According to r2SCAN meta-GGA, Pd₃Cu₂Au₂ (C2/m) has a D(EF) of 0.34 per eV per atom. According to PBE0, CaPdF₆ (R3̄) has a formation energy per atom of -2.42 eV per atom. At the HSEsol+SOC level, KAgO₂ (C2/c) (remark: without LO-TO splitting) shows a highest-frequency Γ mode without LO–TO splitting of 635 1/cm. At the r2SCAN meta-GGA level, Sc₂PdPtGa₄ (Amm2) shows a theoretical band gap Eg of 0.00 eV. At the r2SCAN meta-GGA level, MgZr2Pt9 (P4/mmm) shows a bandgap calculated with spin–orbit coupling (SOC) of 0.00 eV. According to HSE06 hybrid DFT, a (100)-oriented surface of Rh₂AgGa₂ (P4/mbm) (10.6-Å-thick slab) has a near-Fermi-level density of states (DOS, window half-width ≈ 0.2 eV) of 0.332 states/eV per atom. According to HSE06 hybrid DFT, CdZn₂HgSeTe₃ (Cm) (-1% isotropic strain within the (001) plane) has a lowest q = 0 optical phonon frequency ν_opt (minus sign if imaginary) of 26.78 1/cm. According to Hartree-Fock, AgZn₂GaSe₄ (I4̄2m) has an atomic volume of 26.4 Å^3/atom. According to r2SCAN meta-GGA, Nd₄O₄Se₃ (Amm2) (calculated at 600 K) has a third-order force as a percentage of the second-order force for classical thermal displacements of 24, a four-phonon scattering as a percentage of all scattering of heat-carrying phonons of 10 and a Wigner coherence term as a percentage of total κL of 11. According to r2SCAN+rVV10, MgHg₂Cd₂Se₅ (I4̄m2) has a Δa/a (%) per 1% ΔV/V of 0.32 and a percent change in lattice parameter c per 1% change in volume of 0.35. At the HSE06 hybrid DFT level, CsCo₂PuBr₈ (R3̄) shows a theoretical minimum direct band gap of 3.11 eV. At the r2SCAN+rVV10 with HSE06 band edges level, Br on Se's site in Ca2SiSe4 (Pnma) (site 4c at 0.41 0.25 0.25) shows a PL FWHM (300 K, hole capture, initial charge 0) of 0.51 eV. At the r2SCAN shifted to the HSE06 gap level, Sr3Ag2Fe2O5Se2 (I4/mmm) shows a theoretical blueshift of the absorption onset from the bandgap of 0.21 eV, a direct absorption onset at α = 10 μm⁻¹ of 2.85 eV, a direct absorption coefficient at 589 nm of 0.00 per μm and a photovoltaic efficiency limit of a 0.5 μm film from direct optical transitions of 14.2 %. At the HSE06 hybrid DFT level, rubidium dichromate (Rb₂Cr₂O₇) (P1̄) shows a theoretical minimum direct band gap of 4.23 eV and a bandgap calculated with spin–orbit coupling (SOC) of 4.20 eV. At the r2SCAN with HSE06 band edges level, O on the N site (O_N) in Sr₂(CN₂)Cl₂ (C2/m) (growth conditions giving the lowest defect formation energy) (remark: further charges may be stable) shows a defect formation energy ΔHD,q (q = +1, EF = EV) of -1.13 eV, a defect formation energy ΔHD,q (q = 0, EF = EV) of 2.56 eV and a defect formation energy ΔHD,q (q = -1, EF = EV) of 6.25 eV. According to r2SCAN with HSE06 band edges, W vacancy in Sn5W8O22 (P63/m) (site 12i at 0.06 0.22 0.56) (remark: further charges may be stable) has a number of singly occupied orbitals in the +4 charge state of 0.00, a number of singly occupied orbitals in the +2 charge state of 0.00, a number of singly occupied orbitals in the 0 charge state of 0.00, a number of singly occupied orbitals in the -1 charge state of 1, a number of singly occupied orbitals in the -2 charge state of 0.00 and a number of singly occupied orbitals in the -4 charge state of 0.00.